Computed values

KPaCl6 (C2/m) | r2SCAN+rVV10 | distance to the convex hull 0.0 meV/atom | E_coh 4.20 eV atom⁻¹ | density 3.24 g/cm^3 | DFT+SOC formation energy -2.250 eV atom⁻¹
diamond(100) covered by dirhodium phosphide | r2SCAN with HSE06 band edges (remark: this method failed its lab check) | electron barrier height 4.54 eV | hole barrier height 0.75 eV
LaPt5 on c-BN(001) | DFT (r2SCAN) | γ_int 3.59 J/m^2
C13H9F2NO (P-1) | r2SCAN+rVV10 | elastic constant C24 -0.7 GPa | elastic constant C25 0.6 GPa | elastic constant C26 -0.4 GPa | elastic constant C34 -9.4 GPa | elastic constant C35 5.2 GPa | elastic constant C36 -1.3 GPa
CuAu5Al4 (Immm) | DFT (r2SCAN) | 3d orbital population per Cu atom (occupied states) 9.8 | mean energy of the filled copper 3d states measured from the Fermi level -3.40 eV | 5d orbital population per Au atom (occupied states) 9.6 | mean energy of the filled gold 5d states measured from the Fermi level -5.49 eV | 3p orbital population per Al atom (occupied states) 2.4 | mean energy of the filled aluminum 3p states measured from the Fermi level -4.20 eV
C15 GdRh2 | DFT (r2SCAN) | CIE 1976 lightness 84 | a* value 4 | CIELAB b* (+ yellow, − blue) 3 | C* (CIELAB color) 5
ScPS4 (P-1), holes | r2SCAN+SOC | maximum power factor per unit relaxation time (PF/τ) at room temperature 9.1 ×10¹⁰ W/(m K² s) | maximum power factor per unit relaxation time (PF/τ) at 600 K 19 ×10¹⁰ W/(m K² s) | maximum power factor per unit relaxation time (PF/τ) at 900 K 25 ×10¹⁰ W/(m K² s)
Fe6PdPt5 (Immm) | DFT (r2SCAN) | local magnetic moment on Pd 0.36 Bohr magnetons
Ca3VCl8 (R-3m) | r2SCAN+U+rVV10 shifted to the HSE06 gap | static index of refraction (electronic only) 1.70 | ion-clamped dielectric constant 2.90 | n(589 nm) 1.73 | optical anisotropy Δn in the long-wavelength limit 0.041 | Δn(589 nm) 0.044 | Abbe number 46
NiInNbSe3 (P2_1/m) | DFT (r2SCAN) | absorptive part of the interband relative permittivity at 3 eV 12 | absorptive part of the interband relative permittivity at 5 eV 10
AgGa2AsSe2 (I-4m2), nitrogen incorporated on the selenium sublattice | DD-RSH-CAM | (0/-1) charge transition level above the VBM 0.38 eV | (0/-1) charge transition level below the CBM 0.81 eV
CsLiCl2 (P4/nmm) | DFT-LDA | volume per atom 25.7 Å^3/atom
SrMg2H6 (P4/mmm) | r2SCAN shifted to the HSE06 gap | direct absorption onset at α = 1 μm⁻¹ 3.91 eV | computed optical absorption onset relative to Eg 0.15 eV | direct absorption onset at α = 10 μm⁻¹ 5.83 eV | direct absorption coefficient at 589 nm 0.00 per μm | η_max of an ideal 0.5 μm thick solar cell (direct transitions only) 0.2 %
Pd2PtGa (P4/mbm) | DFT (r2SCAN) | rigidity modulus 58.5 GPa | Young's modulus 159 GPa | Poisson's coefficient ν 0.36 | density 13.4 g/cm^3 | K 191 GPa | universal elastic anisotropy index 0.49
TaVRh6 (P4/mmm) | DFT (r2SCAN) | formation energy per atom -0.52 eV atom⁻¹
Sc4NiZn3 (P4/mmm) | DFT (r2SCAN) | ρλ along the worst axis 13.0 ×10⁻¹⁶ Ω m²